DFT results

1. C4H9FeN2O2S in C2/m, no. 12: HSE06 magnitude of the largest Fe magnetic moment within atomic spheres 2.11 Bohr magnetons, magnitude of the largest O magnetic moment within atomic spheres 0.23 Bohr magnetons, magnitude of the largest N magnetic moment within atomic spheres 0.19 Bohr magnetons
2. Sc4CTe2S in P2/m, no. 10: HSE06 theoretical band gap 0.00 eV
3. Pb5S2Br6 in C2/m, no. 12: r²SCAN+rVV10 shifted to the HSE06 gap refractive index (589 nm, 22° from c) 2.57, RI at 589 nm (vibration direction 12° from a) 2.65, refractive index nb at 589 nm 2.66
4. BiSn3 in P4/mmm, no. 123: r²SCAN+rVV10 plasma energy ħω_p 9.30 eV, Fermi-surface rms average of vF 13.6 ×10⁵ m/s, interconnect figure of merit ρλ 8.08 ×10⁻¹⁶ Ω m², minimum plasma frequency 8.72 eV, Drude plasma energy (maximum over directions) 9.57 eV, resistivity–mean free path product along the best axis 7.66 ×10⁻¹⁶ Ω m²
5. ZnBa2N2 in I4/mmm, no. 139: r2SCAN electron–LO-phonon coupling constant αe 2.37, conduction-band polaron binding energy 90 meV, electron polaron effective mass 1.2 m_e, mean energy of the longitudinal polar phonons 37 meV
6. CuZr7C6 in R-3, no. 148: r2SCAN mean atomic volume 13.8 Å3/atom
7. Al2CuIrNi2Ti2 in P-4m2, no. 115: r2SCAN Cu quadrupolar coupling constant CQ (absolute value) 0.835 MHz, highest NQR transition frequency for Cu 0.418 MHz, principal component of the electric field gradient at the aluminum site 0.70 ×10²¹ V/m², asymmetry parameter of the electric field gradient at Al 0.93, Al quadrupolar coupling constant CQ (absolute value) 2.47 MHz, highest NQR transition frequency for Al 0.660 MHz
8. Ru2NbTaLi2Si2 in P-4m2, no. 115: r2SCAN hole effective mass mh* in the (001) plane 0.66 m_e, hole mass parallel to the c-axis 0.63 m_e